Computed values

Crystal  Symmetry  System  Functional  Result
CrB-type SrSi  -  -  r2SCAN  ħω_p 2.3 eV; rms Fermi velocity 0.45 ×10⁶ m/s; logarithmic average phonon frequency ω$_{log}$ 20 meV; ħω̄_2 24 meV; EPC constant λ × second moment of the phonon energy ⟨ω²⟩ 100 meV²; phonon energy at 50% of the integrated e-ph coupling strength λ 23 meV
Sm$_3$WO$_6$(BO$_3$)  P6$_3$, No. 173  600 K  r2SCAN  frequency below which phonons contribute 50% of κ$_L$ in 100 nm grains 53 cm^-1; frequency below which phonons contribute 90% of κ$_L$ in 100 nm grains 228 cm^-1
BeHF  I212121  -3% biaxial strain in the (100) plane, other dimensions held  r2SCAN  ⟨d$_{NN}$⟩ 1.469 Å; minimum first-shell distance around F 1.542 Å; maximum distance from F to its first-shell neighbors 1.542 Å
AuGaSe$_2$  Cc, No. 9  -  r²SCAN+rVV10  electron band mass 0.29 m₀